Calculated properties

SnTa$_{3}$Te$_{6}$ (P6$_{3}$/mcm) / r2SCAN+rVV10 / imaginary part of the dielectric constant due to interband transitions at 0.5 eV 4.3 / imaginary part of the dielectric constant due to interband transitions at 0.75 eV 1.6 / imaginary part of the dielectric constant due to interband transitions at 1 eV 1.1 / imaginary part of the dielectric constant due to interband transitions at 1.25 eV 3.2 / imaginary part of the dielectric constant due to interband transitions at 1.5 eV 12 / imaginary part of the dielectric constant due to interband transitions at 2 eV 10
FeB-type YNi / DFT (r2SCAN) / formation energy -0.39 eV atom⁻¹